Calculated properties

SrCrCuAs<sub>2</sub> (I-4m2, #119)
functional: r2SCAN meta-GGA
DOS at the Fermi level: 0.38 per eV per atom

LaCoC (P21/c)
functional: r2SCAN meta-GGA
DOS at the Fermi level: 0.19 per eV per atom

Hf<sub>2</sub>Co (Pnma, #62)
functional: r2SCAN meta-GGA
DOS at the Fermi level: 0.73 per eV per atom

Cu<sub>2</sub>AsS<sub>3</sub> (Cc, #9)
functional: r2SCAN meta-GGA
DOS at the Fermi level: 0.68 per eV per atom

BaSc2Bi2S (P4/mmm)
functional: r2SCAN+rVV10
DOS at the Fermi level: 0.39 per eV per atom

Sc<sub>3</sub>Cu<sub>4</sub>Zn<sub>2</sub> (C2/m, #12)
functional: r2SCAN meta-GGA
DOS at the Fermi level: 0.59 per eV per atom

Ba<sub>2</sub>CuO<sub>2</sub>Se (P4/mmm, #123)
functional: r2SCAN meta-GGA
DOS at the Fermi level: 0.14 per eV per atom

La2Ag3AuSn4 (P-4m2)
functional: r2SCAN meta-GGA
DOS at the Fermi level: 0.42 per eV per atom